Computed values

TeO2 [Ima2] / r²SCAN / maximum thin-film energy harvesting figure of merit 10.0 GPa